DFT results

compound & space group & case & experimental value & theory & remark & result \\
\hline
orthorhombic CsLaCdTe₃ & No. 63 & - & density = 5.404 g/cm³ (orthorhombic, calculated from X-ray cell) & r²SCAN+rVV10 & - & E above hull 0.0 meV atom⁻¹; E_coh per atom 3.68 eV per atom; mass per unit volume 5.40 g/cc; spin-orbit-corrected formation energy per atom -1.365 eV per atom \\
monoclinic Mo₄PdInN₂ & No. 10 & - & - & DFT-r2SCAN & - & formation enthalpy -0.3 eV per atom \\
C15 Laves phase TaV₂ & - & - & - & PBEsol with spin–orbit coupling & - & ħω_max 46 meV \\
o-hafnium(IV) oxide & No. 29 & Lu replacing Hf (LuHf) & - & DFT-HSE06 & the host may rearrange around Lu_Hf(+1); shallow levels aren't counted & highest charge state in which the defect is stable 1 e \\
hexagonal ScFe₆Sn₆ & No. 191 & - & - & DFT-r2SCAN & - & magnetic moment 0.0 Bohr magnetons per atom \\
tetragonal Ga₂SiSe & No. 122 & biaxial ε∥ = -1%, (100) plane & - & DFT-r2SCAN & - & strain energy 1.483 meV atom⁻¹; average in-plane stress (tensile positive) -1.040 GPa \\
a-O₀.₆₆₆₇Zr₀.₁₆₆₇Si₀.₁₆₆₇ & - & Fe replacing Si (FeSi) & - & DFT-HSE06 & this method failed its lab check; a learned potential made the glass; the carrier often lies away from the defect; often metastable & standard deviation of the (-2/-3) trap level above EV among sites 0.20 eV \\
tetragonal Pd₉CuIn₂ & No. 123 & neutral Pd-site vacancy (VPd) (site 4 of 4), 24-atom supercell & - & DFT-r2SCAN & - & density of electronic states g(E) within roughly 0.4 eV on either side of the Fermi level 0.731 states/eV per atom \\
LaCoGe2 & Cmcm & - & - & DFT-r2SCAN & - & B0 93 GPa \\
trigonal ordered In₀.₇₅Al₀.₂₅As & No. 156 & biaxial ε∥ = +1.5%, (0001) plane & - & DD-RSH-CAM & - & computed band gap 0.8 eV \\
orthorhombic Y₄AuTe₃ & No. 65 & - & - & r²SCAN+rVV10 & - & volume-normalized absorption cross section of a small nanosphere in water (400–700 nm) 18 μm²/μm³; volume-normalized absorption cross section of a small nanosphere in water (700–1350 nm) 12 μm²/μm³ \\
SiO₂(amorphous)/HfO₂(largely crystalline) with a layer of 75% Li–25% Mo mixed oxide & - & - & - & r²SCAN with HSE06's opening & a learned potential made the glass & computed Eg(slab) 3.450 eV \\
LaAg2Sn2 & I4/mmm & - & - & DFT-HSE06 & doubtful: it includes the strain energy of another functional's geometry & formation enthalpy -0.5 eV per atom \\
Fe2GeO5 & P-1 & (101) surface & - & r²SCAN+U & - & surface energy γ 1.1 J/m² \\
orthorhombic RaAl₂S₄ & No. 66 & - & - & r²SCAN+rVV10 & - & hole eff. mass (a direction) 1.5 mₑ; hole effective mass along the b axis 2.0 mₑ; effective hole mass along the crystallographic c axis 2.8 mₑ \\
ZrS(001)/KYS₂(10-14) stack & - & - & - & r²SCAN+rVV10 with HSE06 band edges & this method failed a lab check: a barrier's change between two metals on one substrate & n-type SBH 0.875 eV; p-type SBH 2.38 eV \\